First-principles data

According to r²SCAN, Ta6VRu5 (space group Cmmm) has an average QTAIM charge of Ta of 0.99 e, an average QTAIM charge of V of 0.36 e and an average QTAIM charge of Ru of -1.27 e.
According to r2SCAN+rVV10 shifted to the HSE06 gap, orthorhombic Fr2ZrS3 (space group No. 63) has a n(0) of 2.13, a high-frequency dielectric constant ε_∞ of 4.54, an index of refraction n for 589 nm light of 2.26, a zero-frequency electronic birefringence Δn(0) of 0.109, an optical anisotropy Δn (589 nm) of 0.204 and a reciprocal dispersive power of 8.7.
According to rVV10, the point defect Cd_Sb (site 3 of 3) in delta-Sb2Te (1 in 24) has a substitutional energy of 0.6 eV.
According to DD-RSH-CAM, S vacancy in MoSeS (space group P-6m2) has a trap level E_t − E_v (0/−) of 0.59 eV and a trap depth E_c − E_t (0/−) of 0.42 eV.
According to GGA-PBEsol, a (010) film of MgIn3Sn2 (about 14 Å thick (on the ordered crystal's own axes), with Ga for the outermost Sn) has an E_vac − E_F of 4.1 eV.
According to r²SCAN, tetragonal Mn3Ni12Sb (space group No. 123) has an E_f of -0.2 eV per atom.
According to r2SCAN+rVV10, a Pt(110) contact to monolayer MoTe2 has an unrelaxed work of separation W_sep of 1.75 J/m^2, an interfacial separation d_int of 2.33 Å, a WF of the contact of 5.41 eV and a vacuum level with the sheet relative to that without it of -0.966 eV.
According to r2SCAN+U shifted to the HSE06 gap, monoclinic CsCoPO4 has a direct-transition absorption onset at α = 1 × 10⁴ cm⁻¹ of 5.04 eV, a calculated absorption edge offset above E_g of 0.07 eV, a direct-transition absorption onset at α = 10 × 10⁴ cm⁻¹ of 6.36 eV, a direct absorption coefficient at 589 nm of 0.00 per μm and a theoretical maximum power conversion efficiency of a 0.5 μm thick solar cell from direct absorption of 0.0 %.